Within r2SCAN, Pt2Ag4Au5 (space group C2/m) is found to have an absorption cross section per unit volume of a small sphere in water from 400 to 700 nm of 24 μm²/μm³ and an absorption cross section per unit volume of a small sphere in water from 700 to 1350 nm of 3.9 μm²/μm³.
Within r2SCAN, monoclinic GaTeS (space group P2_1/c) is found to have an E_onset (α = 10 μm⁻¹) of 1.020 eV, a R at 589 nm of 37.90 %, a refractive index at 589 nm of 2.967, an extinction coefficient κ (λ = 589 nm) of 1.837, a refractive index at 193 nm of 2.059 and an extinction coefficient κ (λ = 193 nm) of 2.013.
Cu5Sn (space group Cmmm) (on the lattice of Ni5Sn) was studied in r2SCAN, where its density of states N(E) averaged over approximately E_F ± 0.2 eV equals 0.262 states/eV per atom.
Within r2SCAN, hexagonal LuFe4B (space group P6/mmm) is found to have an orbital-resolved DOS at E_F for Lu 5d (eV⁻¹ per Lu atom) of 0.25, an orbital-resolved DOS at E_F for Lu 4f (eV⁻¹ per Lu atom) of 0.003, an orbital-resolved DOS at E_F for Fe 3d (eV⁻¹ per Fe atom) of 0.34 and an orbital-resolved DOS at E_F for B 2p (eV⁻¹ per B atom) of 0.19.
monoclinic K3Gd3P4S16 (space group C2/c) was studied in r2SCAN+rVV10, where its shortest P–S distance equals 2.02 Å, its shortest Gd–S distance equals 2.78 Å and its shortest K–S distance equals 3.16 Å.
tetragonal CaScMo2O8 (space group I-4) was studied in r2SCAN+U, where its average Bader volume of Ca equals 10.8 Å³, its average Bader volume of Sc equals 8.6 Å³, its average Bader volume of Mo equals 9.9 Å³ and its average Bader volume of O equals 12.8 Å³.
GdScSi (space group I4/mmm) was studied in r2SCAN, where its E_form equals -0.73 eV atom⁻¹.
Within LDA, C4H9NO4Se (space group Pc) (at 4.5 GPa) is found to have a calculated band gap of 3.24 eV.
Within r2SCAN, a dilute Mn dopant in hexagonal Co3Ru (space group P-6m2) (remark: it replaces Ru) is found to have a dissolution enthalpy under solute-saturated conditions of 0.15 eV, a solute relaxation volume of -1.3 Å³ per solute atom and a solute magnetic moment of 3.1 μB.
orthorhombic TaVW (space group Imma) was studied in r2SCAN, where its magnetic moment per atom equals 0.00 μB per atom.
Sr3Mg7Ge4 (space group C2/m) was studied in r2SCAN, where its per-atom electron population of the occupied Ge(4s) states equals 1.7, its mean energy of the filled germanium 4s states measured from the Fermi level equals -8.27 eV, its per-atom electron population of the occupied Ge(4p) states equals 4.4 and its mean energy of the filled germanium 4p states measured from the Fermi level equals -2.04 eV.
Within r2SCAN, Rh2(SO4)3 (space group R-3) is found to have an average Bader volume of Rh of 11.9 Å³, an average Bader volume of S of 3.5 Å³ and an average Bader volume of O of 14.1 Å³.
monoclinic Ca2B2O5 (space group P2_1/c) was studied in r2SCAN (remark: without LO-TO splitting), where its highest phonon wavenumber at q = 0 (without LO–TO splitting) equals 1389 cm⁻¹.
Within r2SCAN, tetragonal LiErO2 (space group I4_1/amd) (remark: 4f levels left out) is found to have a hull distance of 18 meV/atom and a calculated density of 6.98 g/cc.
SrAu2GaAl (space group P4/nmm) was studied in r2SCAN, where its ρλ figure of merit along the worst transport axis equals 32.4 ×10⁻¹⁶ Ω m².
Within r2SCAN+rVV10, TaRuSb(110) with a KLaO2(10-14) overlayer is found to have an ideal work of separation of 1.14 J/m^2, a minimum atom–atom distance between film and substrate of 1.89 Å and an interface dipole of -2.42 eV.